{"formula": "monoclinic Cu₉Ni₃La", "sg": "C2/m, #12", "xc": "DFT (r2SCAN)", "unit-cell volume [Å³]": 337.7, "number of formula units Z": 2}
{"formula": "trigonal HgCd₃Se₂Te₂", "sg": "P3m1, #156", "xc": "vdW-DF2", "unit-cell volume [Å³]": 289.6, "number of atoms in the cell": 8}